DFT results

| compound | space group | theory | result |
|---|---|---|---|
| Li2BaMg2Si2 | R-3m | r²SCAN+rVV10 | conventional cell volume (hexagonal axes) 469.1 Å³; number of formula units Z 3 |
| Sc2AlInN4 | Cmmm | SevenNet-l3i5 (machine-learned potential) | conventional cell volume 178.4 Å³; number of formula units Z 2 |
| LiTaOsSn | F-43m | r²SCAN | conventional cell volume (Z = 4) 252.6 Å³ |
| Ge7As7P24 | P-1 | r²SCAN+rVV10 | conventional cell volume 1647 Å³; number of atoms in the cell 76 |
| Rb4PaF10 | C2/m | r²SCAN | conventional cell volume (30 atoms) 599.1 Å³ |
| CaZn2Ga2 | P4/nmm | AM05 | conventional cell volume 184.8 Å³; number of formula units Z 2 |
| Tb4Pt3Zn | Pm | r²SCAN | conventional cell volume 179.2 Å³; number of formula units Z 1 |
| CsTlBrF2 | Imm2 | LDA | conventional cell volume 500.2 Å³; number of formula units Z 4 |
| PbZn4Te5 | R3m | GGA-PBEsol | conventional cell volume (hexagonal axes, Z = 3) 922.9 Å³ |
| palladium diantimonide | C2/c | PET-OMat-S (machine-learned potential) | conventional cell volume (Z = 4) 319.3 Å³ |
| AuAgAl4 | Cccm | GGA-PBEsol | conventional cell volume 412.4 Å³; number of atoms in the cell 24 |
| Ac2Cu2O5 | Pbam | r²SCAN+U | conventional cell volume (18 atoms) 240.1 Å³; volume per atom 13.34 Å³ |
| Sc3O4 | C2/m | r²SCAN | conventional cell volume 336.0 Å³; number of atoms in the cell 28 |
| ruarsite (RuAsS) | - | GGA-PBEsol | conventional cell volume (12 atoms) 191.1 Å³; volume per atom 15.92 Å³ |
| HfTiN2 | C2/m | PET-OMAD-S (machine-learned potential) | conventional cell volume 250.0 Å³; number of formula units Z 6 |
| CsTi2SbO6 | R3 | r²SCAN | conventional cell volume (hexagonal axes) 539.4 Å³; number of atoms in the cell 30 |
| Fe13Mn3 | P4/mmm | MEAM (force field) | conventional cell volume 189.2 Å³; number of formula units Z 1 |
| Ti2Pd3AgIn2 | Pn-3m | r²SCAN | conventional cell volume 267.8 Å³; number of atoms in the cell 16 |
| half-Heusler LuAuSn | - | WC | conventional cell volume 283.2 Å³; number of atoms in the cell 12; volume per atom 23.60 Å³ |
| La5Ge3 | P63/mcm | LDA | conventional cell volume (Z = 2) 451.8 Å³; volume per atom 28.24 Å³ |
| La3AgN3 | P4/mmm | r²SCAN | conventional cell volume 130.2 Å³; number of atoms in the cell 7; volume per atom 18.60 Å³ |
| RbNbS2 | P-6m2 | r²SCAN+rVV10 | conventional cell volume 166.9 Å³; number of formula units Z 2 |
| Au3Li7 | C2/m | r²SCAN | conventional cell volume (20 atoms) 304.5 Å³; volume per atom 15.23 Å³ |
| CeCu2SiGe | I4mm | MACE-MPA-0 (machine-learned potential) | conventional cell volume (10 atoms) 170.6 Å³; volume per atom 17.06 Å³ |
| LaMg3Sb3 | R-3 | r²SCAN+rVV10 | conventional cell volume (hexagonal axes) 1294 Å³; number of atoms in the cell 42 |
| cubic CsPbBr3 | Pm-3m | r²SCAN | conventional cell volume (5 atoms) 208.9 Å³; volume per atom 41.78 Å³ |
| LiCu2SbS4 | P-42m | HSE | conventional cell volume 161.2 Å³; number of atoms in the cell 8 |
| ruthenium monosilicide | P-6m2 | GGA-PBEsol | conventional cell volume (Z = 1) 26.15 Å³ |
| Fe5Si2S | R-3m | r²SCAN | conventional cell volume (hexagonal axes, 48 atoms) 589.4 Å³ |
| B1 lithium fluoride | - | MACE-MPA-0 (machine-learned potential) | conventional cell volume 68.92 Å³; number of atoms in the cell 8 |
| Na3H5O2(SO4)2 | P-1 | GGA-PBE | conventional cell volume (Z = 1) 284.2 Å³ |
| In3PAs2 | P63mc | PET-MAD-S 1.6 (machine-learned potential) | conventional cell volume (12 atoms) 329.9 Å³ |